Simulation summary

At the DFT (r2SCAN) level, La3IrIn3Ge2 (P-62m) shows an electric field gradient Vzz at La of -2.80 ×10²¹ V/m², a La quadrupolar coupling constant CQ (absolute value) of 14.0 MHz, a maximum lanthanum nuclear quadrupole resonance (NQR) frequency of 2.79 MHz, an electric field gradient Vzz at In of -16.4 ×10²¹ V/m² and a ηQ(In) of 0.25.
At the DFT (r2SCAN) level, Mg₂SrBa₃Te₂O₁₂ (R3m) shows a ΔEf of -2.52 eV/atom.
According to derived from HSE06, and from the study of self-trapping (r²SCAN, with the carrier's self-interaction removed), with any spin-orbit correction, NaSi2N3 (Cmc21) has a calculated Eg (incl. any SOC shift) − small electron polaron level depth of 3.36 eV.
At the DFT (r2SCAN) level, Ir₂TaSc (Pm) shows a R at λ = 450 nm of 50 %, a R at λ = 550 nm of 52 %, a R at λ = 633 nm of 55 % and a R at λ = 650 nm of 56 %.
At the DFT (r2SCAN) level, Ti₃Al₁₃O₂₁ (R3̄) shows a ΔEf of -3.11 eV/atom.
According to DFT (r2SCAN), Sc4AgAl3 (P4/mmm) has a width of the hyperbolic region of 0.00 eV and an absorptive part ε2 of the interband dielectric function averaged from 800 to 2500 nm of 31.
At the hybrid DFT (HSE06) level, KLa2NbO6 (P21/c) shows a calculated band gap Eg of 5.25 eV.
At the r²SCAN+rVV10 level, Cs6H2ClF3 (C2/m) shows a Cl quadrupolar coupling constant CQ (absolute value) of 0.560 MHz and a maximum chlorine nuclear quadrupole resonance (NQR) frequency of 0.322 MHz.
At the DFT (r2SCAN) level, CrBaSeO₆ (C2) shows a first-order pressure coefficient of the electronic gap of -3.5 meV/GPa, a calculated slope of Eg versus the natural logarithm of volume of 0.36 eV, a calculated hydrostatic deformation potential of the lowest direct gap (dE/d ln V) of 0.32 eV, a d(log moment)/d(log volume) of 0.27 and an incompressibility K of 104 GPa.
At the HSE06+SOC level, holes in MgCd2Te3 (Cc) shows a S at carrier concentration 1e+18 cm⁻³ and T = 600 K of 586 μV/K, a S at carrier concentration 1e+19 cm⁻³ and T = 600 K of 389 μV/K, a S at carrier concentration 1e+20 cm⁻³ and T = 600 K of 201 μV/K and a S at carrier concentration 1e+21 cm⁻³ and T = 600 K of 66 μV/K.
At the r²SCAN with hybrid band edges level, amorphous Ca2Sc2O5 on 4H-SiC (remark: a learned potential made the glass) shows a valence band offset of 4H-SiC with respect to Ca₂Sc₂O₅ of 2.244 eV.
According to DFT (r2SCAN), PbUO₄ (lead uranate) (Pbcm) has a K/μ of 2.51, a longitudinal sound velocity of 3.77 km s⁻¹, a vt of 1.92 km s⁻¹, a mean sound velocity vm of 2.16 km s⁻¹, a θ_Debye of 258 K and a κph,min of 0.69 W/(m·K).
According to r²SCAN+SOC, WO₃ (tungstic oxide) (P2₁/c) has a hole-band spin splitting of 0.00 meV, a VB spin-splitting coefficient α of 0.00 eV Å, a spin-splitting energy ΔE (CB) of 0.00 meV and a linear spin-splitting coefficient of the conduction band of 0.00 eV Å.
At the HSEsol level, La3Ni2N6 (I4/mmm) (on the lattice of La3Ni2O6) shows a DOS near EF (about ±0.4 eV) of 0.675 states/eV per atom.
At the hybrid DFT (HSE06) level, Zr4Cr (R-3m) shows a bulk modulus of 110 GPa.
At the DFT (r2SCAN) level, Sn₂Pb₂HgTe₅ (Imm2) shows a lowest Γ-point phonon frequency excluding acoustic modes (imaginary reported as negative) of -27.60 cm⁻¹.